Calculations on Y4Fe2InGe4 (space group C2/m) with r2SCAN yield a unit cell volume (Z = 2) of 449.2 Å³.

With PET-OMATPES (a learned potential that was trained on r2SCAN), at its own relaxed structure and not DFT's, we obtain for A15 V3Si a cell volume V (8 atoms) of 102.6 Å³ and a volume per atom of 12.83 Å³.

With r2SCAN+D3(BJ), we obtain for TaSe2 (space group Cm, #8) a unit cell volume (Z = 4) of 263.0 Å³.

With rev-vdW-DF2, we obtain for CuSn3O4 (space group P4mm) a unit cell volume of 133.9 Å³, a number of formula units Z of 1 and a volume per atom of 16.74 Å³.

Calculations on ZrPd2In (space group P4/mmm) with PBEsol yield a unit cell volume of 71.82 Å³ and a number of atoms in the cell of 4.

Calculations on Sc2CuSb4 (space group P-4m2, #115) with r2SCAN+rVV10 yield a conventional cell volume (Z = 1) of 159.7 Å³ and a volume per atom of 22.82 Å³.

Calculations on FeNi2CuN (space group P4/mmm, #123) with r2SCAN yield a cell volume (5 atoms) of 52.27 Å³.

Calculations on Li3Sr2USe6 (space group C2/m, #12) with r2SCAN+rVV10 yield a cell volume of 606.2 Å³, a number of atoms in the cell of 24 and a volume per atom of 25.26 Å³.